Computed values

Crystal; Space group; Functional; Remark; Result; expt.
NaC₂H₃N₄·2H₂O; Pnma; r²SCAN+rVV10; -; "calculated density 1.70 g cm⁻³; energy relative to competing phases 155 meV per atom; cohesive energy of the solid 4.12 eV atom⁻¹"; -
Bi₂O₃; R3; r²SCAN; -; "calculated density 4.87 g cm⁻³; cohesive energy of the solid 3.73 eV atom⁻¹"; "Bi2O3 (monoclinic, P21/c): cohesive energy 3.573 eV per atom (0 K); Bi2O3 (phase not stated): density 9.044 g/cm³ (from fused basic nitrate)"
Ba3Cu2Ga; C2/m; r²SCAN; -; "calculated density 4.68 g cm⁻³; energy relative to competing phases 32 meV per atom; cohesive energy of the solid 2.95 eV atom⁻¹; N(EF) 0.63 per eV per atom"; -
amorphous TiBaNbOx (Ti:Ba:Nb = 38:31:31); -; r²SCAN+rVV10; a learned potential made the glass; "mass density (ρ) 4.586 g cm⁻³; tensile modulus 61.148 GPa; average coordination number of the cations 6.236; mean bond distance 2.289 Å; formation energy per atom (E_form) -3.217 eV atom⁻¹"; -